Compound; Symmetry; System; Functional; Elastic strain energy [meV per atom]; σ_uniaxial (tensile > 0) [GPa]
zinc oxide; F4̄3m, cubic; under uniaxial strain of +1.2% in the [110] direction; MACE-MPA-0 (machine-learned potential); 0.634; 1.357